DFT results

- S₃Sn₂Tl₂ (C2/c): r2SCAN+rVV10 shifted to the HSE06 gap refractive index at 589 nm (at 45° from c) 3.80, refractive index at 589 nm (along b) 4.12, refractive index at 589 nm (at 29° from a) 4.40
- Cs2Mo7O22 (C2/c): r2SCAN shifted to the HSE06 gap refractive index at 589 nm (along b) 2.11, refractive index at 589 nm (along a) 2.11, refractive index at 589 nm (perpendicular to the ab plane) 2.18
- CdCl₆PuTl (P3̄1c): r2SCAN+rVV10 shifted to the HSE06 gap refractive index at 589 nm (across c) 1.76, refractive index at 589 nm (along c) 1.74
- AuBr₆Rb₃ (Immm): r2SCAN+rVV10 shifted to the HSE06 gap refractive index at 589 nm (along a) 1.44, refractive index at 589 nm (along b) 3.43, refractive index at 589 nm (along c) 3.25
- Cl₆LiMoRb (C2): r2SCAN+U+rVV10 shifted to the HSE06 gap refractive index at 589 nm (at 37° from a) 1.82, refractive index at 589 nm (along b) 1.88, refractive index at 589 nm (at 38° from c) 1.97
- C₃Cs₃IO₉Pb₂ (C2/m): r2SCAN shifted to the HSE06 gap + SOC refractive index at 589 nm (nearly perpendicular to the bc plane) 1.77, refractive index at 589 nm (along b) 1.82, refractive index at 589 nm (at 6° from c) 1.89
- C₂H₈Cl₃CuN (dimethylammonium copper trichloride) (C2/c): r2SCAN+rVV10 shifted to the HSE06 gap refractive index at 589 nm (at 62° from c) 1.64, refractive index at 589 nm (along b) 1.80, refractive index at 589 nm (at 26° from a) 1.83
- MgNb2Rh3Sb3 (Cc): r2SCAN shifted to the HSE06 gap refractive index at 589 nm (along b) 5.37, refractive index at 589 nm (nearly perpendicular to the bc plane) 5.40, refractive index at 589 nm (at 5° from c) 5.61